r2SCAN+U run on AuCrF6 (space group R-3), at 600 K finished: phonon frequency at 50% of cumulative κ_lat (grain size 100 nm) = 55 1/cm, phonon frequency at 90% of cumulative κ_lat (grain size 100 nm) = 121 1/cm